According to PET-OMAD-S (machine-learned potential), ordered In0.6Al0.4As0.4Sb0.6 (Cm) ((001) in-plane biaxial strain of +1%) has an energy relative to the unstrained cell of 1.389 meV/atom and a mean in-plane stress, positive in tension of 0.754 GPa.
At the r²SCAN+rVV10 level, Eu(OH)2I (P21/m) shows a sizes of spin moments (with spin-orbit coupling, Eu) of 6.14 μB and a net spin moment (with spin-orbit coupling) of 6.23 μB per formula unit.
According to r²SCAN with HSE06 band edges, a Sc3Si5/Si(111) Schottky junction, with interfacial C (remark: this method failed its lab check) has an electron barrier of 0.13 eV and a hole barrier of 0.99 eV.
At the DFT-r2SCAN level, Sc2TiInO6 (R3) shows a net magnetic moment of 0.10 μB/atom.